DFT results

r2SCAN+U+rVV10 predicts that manganese(III) chloride (MnCl3) (space group C2/c, No. 15) has a cell volume V of 345.6 Å³, a number of formula units Z of 4 and a volume per atom of 21.60 Å³.

r2SCAN+D3(BJ)-ATM predicts that Ta2S5 (space group Cmmm, No. 65) has a unit cell volume (14 atoms) of 340.2 Å³.

r2SCAN predicts that Ni3In2Sb2 (space group C2/m, No. 12) has a volume of the unit cell of 252.4 Å³ and a number of formula units Z of 2.

SOGGA predicts that BaCo2Ge2 (space group I4/mmm) has a unit cell volume of 185.0 Å³ and a number of atoms in the cell of 10.